With r2SCAN+rVV10, we obtain for SnO (P4/nmm) an exfoliation energy of 30.5 meV/Å², an exfoliation energy of 110 meV/atom and a layer ionisation energy of 5.85 eV.